First-principles data

- Ca2Cu3O5 (space group Cmmm), element: Ca: harmonic phonons (r²SCAN+U, with PBEsol+U's Born charges) ratio of the lowest phonon gap's upper edge to its lower (1 if there is no gap) by r2SCAN+U 1.06, zero-point energy by r2SCAN+U 56.0 meV per atom, vibrational entropy at 298 K by r2SCAN+U 220 J/(mol K), harmonic heat capacity at 298 K by r2SCAN+U 205 J/(mol K), mean frequency of Ca's vibrations by r2SCAN+U 207 cm⁻¹, mean force constant of Ca by r2SCAN+U 110 N/m
- Sr2YMn2FeO9 (space group P-3c1): r²SCAN+U, harmonic ratio of the lowest phonon gap's upper edge to its lower (1 if there is no gap) by r2SCAN+U 1, zero-point energy by r2SCAN+U 62.4 meV per atom, vibrational entropy at 298 K by r2SCAN+U 302 J/(mol K)